- Co$_{2}$ZrSi$_{2}$ (I4/mmm, No. 139): DFT-r2SCAN conventional cell volume 132.8 Å³, number of atoms in the cell 10
- hexagonal copper(II) sulfide: DFT-r2SCAN conventional cell volume (Z = 6) 201.1 Å³
- Ti$_{7}$O$_{9}$ (C2/m, No. 12): r2SCAN+U conventional cell volume 685.4 Å³, number of formula units Z 4
- TlNaKF$_{5}$ (C2/c, No. 15): DFT-r2SCAN conventional cell volume (Z = 4) 568.6 Å³
- LiAsO$_{3}$ (lithium metaarsenate) (C2/c, No. 15): DFT-r2SCAN conventional cell volume (Z = 8) 464.0 Å³, volume per atom 11.60 Å³
- anti-ThCr2Si2-type BiLa$_{2}$O$_{2}$: MACE-MPA-0 (machine-learned potential) conventional cell volume 235.6 Å³, number of atoms in the cell 10, volume per atom 23.56 Å³
- Co7Ge (Fm-3m): DFT-HSE06 conventional cell volume 375.1 Å³, number of formula units Z 4
- ZnMgO$_{2}$ (R-3m, No. 166): MACE-MPA-0 (machine-learned potential) conventional cell volume (hexagonal axes) 238.4 Å³, number of formula units Z 6
- PbSnSTe (P21/m): PET-MAD-S 1.6 (machine-learned potential) conventional cell volume 245.1 Å³, number of formula units Z 2
- InAgYBa (Imm2, No. 44): DFT-PBEsol conventional cell volume (8 atoms) 231.7 Å³, volume per atom 28.97 Å³
- Hf5S3Se7 (Cm): PBE+D3(BJ) conventional cell volume 706.7 Å³, number of formula units Z 2, volume per atom 23.56 Å³
- CrCo3Ni (Cm): MEAM (force field) conventional cell volume (Z = 2) 111.2 Å³, volume per atom 11.12 Å³
- MoTa$_{2}$N$_{3}$ (P-62m, No. 189): DFT-PBE conventional cell volume 68.10 Å³, number of atoms in the cell 6, volume per atom 11.35 Å³
- AuLaCa$_{2}$Te$_{4}$ (P2/m, No. 10): PET-OMat-S (machine-learned potential) conventional cell volume 259.8 Å³, number of atoms in the cell 8, volume per atom 32.47 Å³
- Ni$_{3}$PdSiGe$_{3}$ (Pm, No. 6): SevenNet-0 (machine-learned potential) conventional cell volume (8 atoms) 112.1 Å³, volume per atom 14.01 Å³
- Eu6Zn23Sb (Fm-3m): PBE+U conventional cell volume (120 atoms) 2410 Å³, volume per atom 20.08 Å³
- AgRh (P4/mmm): DFT (LDA) (remark: doubtful) conventional cell volume (2 atoms) 29.32 Å³
- NbTaP$_{2}$ (Cc, No. 9): PET-MAD-S 1.6+D3(BJ) (machine-learned potential) conventional cell volume (32 atoms) 498.0 Å³
- Eu3Cr2O7 (I4/mmm): DFT-r2SCAN conventional cell volume 287.8 Å³, number of atoms in the cell 24
- rhombohedral barium titanate (R3m, No. 160): PET-OMAD-S (machine-learned potential) conventional cell volume (hexagonal axes, 15 atoms) 191.7 Å³, volume per atom 12.78 Å³
- TlKO$_{2}$ (R-3m, No. 166): DFT-r2SCAN conventional cell volume (hexagonal axes) 189.6 Å³, number of formula units Z 3
- AlOs$_{2}$Ho$_{2}$ (Immm, No. 71): DFT-r2SCAN conventional cell volume (10 atoms) 201.4 Å³, volume per atom 20.14 Å³
- VZr$_{27}$Te$_{26}$ (P-6m2, No. 187): DFT-PBEsol conventional cell volume 1255 Å³, number of formula units Z 1
- ZnHg$_{3}$S$_{3}$Se (P3m1, No. 156): DFT-PBEsol conventional cell volume 196.6 Å³, number of formula units Z 1
- 6H-perovskite Ru$_{2}$Ba$_{3}$NaO$_{9}$: MACE-MPA-0 (machine-learned potential) (remark: not the ground state) conventional cell volume (Z = 2) 452.1 Å³, volume per atom 15.07 Å³
- CsCl-type thallium bromide (Pm-3m, No. 221): DFT-PBE conventional cell volume 66.56 Å³, number of formula units Z 1, volume per atom 33.28 Å³
- Ti$_{2}$EuSrO$_{5}$ (P4/mmm, No. 123): DFT-r2SCAN conventional cell volume 115.0 Å³, number of atoms in the cell 9, volume per atom 12.78 Å³
- Cd$_{4}$GeS$_{6}$ (cadmium thiogermanate) (Cc, No. 9): DFT-HSE06 conventional cell volume (Z = 4) 1062 Å³, volume per atom 24.14 Å³
- IrOsTa (Pnma, No. 62): DFT-PBE conventional cell volume (Z = 4) 186.5 Å³
- VTi$_{2}$C$_{2}$Si (P-6m2, No. 187): MS-B86bl conventional cell volume 138.2 Å³, number of formula units Z 2, volume per atom 11.52 Å³
- SiTeI (C2/m, No. 12): r2SCAN+D3(BJ) conventional cell volume 426.9 Å³, number of atoms in the cell 12
- Cu$_{3}$Ti (Fm-3m, No. 225): MS-PBEl conventional cell volume (Z = 4) 202.3 Å³